DFT results

Formula, Space group, Method, Result, lab value
MgSr₂GeN, P4/mmm, r2SCAN, L* 63; a* 1; yellowness (b*) -9; chroma in the CIE L*a*b* colour space 9, -
WO3, Pbcm, r2SCAN, spin-orbit-corrected cohesive energy E_coh 6.32 eV atom⁻¹, WO3 (P21/c): cohesive energy = 2439.8 kJ/mol (atomisation enthalpy at 298 K)